First-principles data

* scandium cobalt carbide (Sc3CoC4) (Immm): PBEsol conventional cell volume (16 atoms) 172.7 Å³
* Fe-Rh-Ir compound FeRh3Ir (P2_1/m): r2SCAN conventional cell volume 136.0 Å³, number of formula units Z 2